DFT results

Compound	Theory	Remark	TO phonon at Γ [cm⁻¹]	expt.
Al2O4Zn spinel	B3LYP	the highest polar mode's	639	-
w-AlN	revPBE+D3	the highest polar mode's	680	zone-centre TO phonon = 82.7 meV (wurtzite)